{"compound": "KBi(CO3)2", "space_group": "C2/c", "method": "r2SCAN", "quadrupole coupling size (Bi) [MHz]": 187, "highest NQR line (Bi) [MHz]": 29.9, "field gradient Vzz (C) [×10²¹ V/m²]": 3.81, "field gradient's asymmetry (C)": 0.36}
{"compound": "Li2BaMg4", "space_group": "I4/mmm", "method": "r2SCAN", "density [g/cm³]": 2.13, "energy above competing phases [meV/atom]": 58, "cohesive energy [eV/atom]": 1.73, "states at Fermi level [per eV per atom]": 0.51}
{"compound": "ZnMnTeO6", "space_group": "P-31c", "method": "r2SCAN+U", "rms displacement along one axis at 298 K (Zn) [Å]": 0.085, "rms displacement along one axis at 298 K (Mn) [Å]": 0.059, "rms displacement along one axis at 298 K (Te) [Å]": 0.057, "rms displacement along one axis at 298 K (O) [Å]": 0.073}
{"compound": "Mn5Si3-type Zr5Si3", "space_group": "P6_3/mcm", "method": "vdW-DF2", "lattice constant a [Å]": 8.116, "lattice constant c [Å]": 5.696, "experimental value": "a = 7.88 Å (Mn5Si3 type, carbon-stabilised)"}
{"compound": "Co-Ni-Pd compound Co5Ni6Pd", "space_group": "Cmmm", "method": "r2SCAN", "net magnetic moment [μB per atom]": 1.2}
{"compound": "Pt-In-Pb compound Pt10InPb", "space_group": "Pmmm", "method": "PBEsol", "volume [Å³ per atom]": 16}
{"compound": "SrCuGe (strontium copper germanide)", "space_group": "P6_3/mmc", "system": "(11-20) facet, 4.1 Å slab", "method": "PBEsol", "surface energy [J/m²]": 1.0}
{"compound": "Sc-Cr-Pd compound Sc2CrPd9", "space_group": "P4/mmm", "method": "r2SCAN", "field gradient Vzz (Sc) [×10²¹ V/m²]": -0.11, "field gradient's asymmetry (Sc)": 0.00, "quadrupole coupling size (Sc) [MHz]": 0.561, "highest NQR line (Sc) [MHz]": 0.120, "field gradient Vzz (Cr) [×10²¹ V/m²]": -0.62, "field gradient's asymmetry (Cr)": 0.00}
{"compound": "ordered CdSe0.8Te0.2", "space_group": "I4/mmm", "system": "using the Sn5Se4Te cell parameters", "method": "PBEsol", "density of states within about 0.2 eV of the Fermi level [states/eV per atom]": 0.421}
{"compound": "Ac3O4I", "space_group": "P4/mmm", "method": "r2SCAN", "formation energy [eV per atom]": -3.4}
{"compound": "Li2MnS2 (lithium manganese sulfide)", "space_group": "Ibam", "method": "HSE06", "computed least direct gap [eV]": 3.92}
{"compound": "ordered GdNiSn0.5Ge0.5", "space_group": "P-6m2", "system": "1/1 SL", "method": "PBEsol", "volume [Å³ per atom]": 19}